{"formula": "Co2FeNi2Pt5", "sg": "#10", "xc": "r2SCAN", "remark": "another spin order may be lower", "total spin moment [μB/formula unit]": 11.08}
{"formula": "F6FeGaIn", "sg": "#5", "xc": "rMS-RPBEl", "total spin moment [μB/formula unit]": 4.00}
{"formula": "Ba2O6PbRu", "sg": "#123", "xc": "SCAN", "remark": "another spin order may be lower", "total spin moment [μB/formula unit]": 2.68}
{"formula": "Al4Fe4Sr3", "sg": "#217", "xc": "PBE", "remark": "another spin order may be lower", "total spin moment [μB/formula unit]": 6.39}
{"formula": "Cd2Sc2O5", "sg": "Cm", "xc": "r2SCAN", "total spin moment [μB/formula unit]": 0.00}
{"formula": "Ba6GdKO32Sr8", "sg": "#1", "xc": "r2SCAN", "remark": "the magnetic order is undecided", "total spin moment [μB/formula unit]": 7.00}
{"formula": "AgMnZn4", "sg": "#123", "xc": "r2SCAN", "total spin moment [μB/formula unit]": 0.00}
{"formula": "BePtTh", "sg": "#129", "xc": "r2SCAN", "total spin moment [μB/formula unit]": 0.00}
{"formula": "Ba4C8Mg3O22", "sg": "#2", "xc": "PBE0", "total spin moment [μB/formula unit]": 0.00}
{"formula": "fluorite-type H2La", "xc": "r²SCAN+rVV10", "total spin moment [μB/formula unit]": 0.00}
{"formula": "EuSr2Te3", "sg": "#164", "xc": "r²SCAN+rVV10", "total spin moment [μB/formula unit]": 7.00}
{"formula": "CaHI", "sg": "#129", "xc": "r2SCAN", "total spin moment [μB/formula unit]": 0.00}
{"formula": "Fe2NiPd", "sg": "#25", "xc": "PBEsol", "remark": "another spin order may be lower", "total spin moment [μB/formula unit]": 6.42}
{"formula": "rhombohedral BaO3Ti", "xc": "r²SCAN+rVV10", "total spin moment [μB/formula unit]": 0.00}
{"formula": "YbTaON2", "sg": "Pnma", "xc": "r2SCAN", "remark": "the magnetic order is undecided", "total spin moment [μB/formula unit]": 0.00}
{"formula": "CHOF3", "sg": "#36", "xc": "r²SCAN+rVV10", "total spin moment [μB/formula unit]": 0.00}